Computed values

orthorhombic ZrTa2C3 in Immm by PBEsol+DMFT at 600 K with a fixed double counting → magnetic ions' share of the states at the poorer edge of the gap by DMFT, taken as 0 if there is no gap or a wide band sets it 0.00 %
rhombohedral Mg4Ti3VN8 in R-3m, double counting: fixed, bands: pbesol, kelvin: 600 by PBEsol+DMFT at 600 K with a fixed double counting → magnetic ions' share of the states at the poorer edge of the gap by DMFT, taken as 0 if there is no gap or a wide band sets it 0.00 %